We ran r²SCAN on Na$_2$BaO (P4/nmm) and found that its volume of the unit cell (Z = 4) is 469.1 Å³ and its volume per atom is 29.32 Å³.

When Sc$_2$AgZn$_3$ (Fmmm) is calculated with r²SCAN, the unit cell volume (Z = 8) is 845.3 Å³ and the volume per atom is 17.61 Å³.